| Compound | Space group | Theory | Cell volume (12 atoms) [Å³] |
|---|---|---|---|
| AgCuBi | I4/mmm | SCAN+rVV10 | 235.0 |